First-principles data

* BaSrMg₄In₂Ga₂ in Amm2, No. 38: DFT-r2SCAN volume of the conventional unit cell (20 atoms) 538.9 Å³
* RbSnS₂F in P2₁/m, No. 11: PET-MAD-S 1.6 (machine-learned potential) unit cell volume (10 atoms) 242.5 Å³
* FeRhIrPd in P4mm, No. 99: DFT-r2SCAN cell volume V 55.40 Å³, number of formula units Z 1, volume per atom 13.85 Å³
* Cu₃TeF₈ in C222, No. 21: DFT-PBEsol volume of the conventional unit cell 361.6 Å³, number of atoms in the cell 24
* La2FeScO6 in R-3: PET-OMat-S (machine-learned potential) unit-cell volume (hexagonal axes, 30 atoms) 382.7 Å³
* Ca₄GeTe₄S in I4, No. 79: PET-OMAD-S (machine-learned potential) unit cell volume (20 atoms) 580.4 Å³, volume per atom 29.02 Å³
* Rb₁₅In₇Ir₈O₃₀ in C2/m, No. 12: DFT-r2SCAN unit cell volume (120 atoms) 1752 Å³
* Co3Al2Ga in P-3m1: TM volume of the conventional unit cell (Z = 1) 67.67 Å³, volume per atom 11.28 Å³
* MgHg₂ZnS₄ in R3m, No. 160: SevenNet-l3i5 (machine-learned potential) unit cell volume (hexagonal axes) 582.1 Å³, number of atoms in the cell 24
* pilsenite (Bi₄Te₃): GFN1-xTB (tight binding) volume of the conventional unit cell (hexagonal axes, Z = 3) 659.6 Å³
* B₂NP in R3m, No. 160: MACE-MPA-0 (machine-learned potential) unit cell volume (hexagonal axes) 107.9 Å³, number of atoms in the cell 12
* cubic SnP: DFT-PBEsol unit cell volume (Z = 4) 168.1 Å³
* Tc₂Cl₈F in C2/m, No. 12: r2SCAN+rVV10 unit cell volume (Z = 2) 561.4 Å³
* Cd₃BeTe₄ in P4̄3m, No. 215: r2SCAN+rVV10 volume of the unit cell (Z = 1) 249.3 Å³, volume per atom 31.16 Å³
* O in C2/m: r2SCAN+D4 unit-cell volume (16 atoms) 186.7 Å³
* FeIrO₄ in I4₁md, No. 109: DFT-r2SCAN (remark: doubtful) conventional cell volume (Z = 4) 241.6 Å³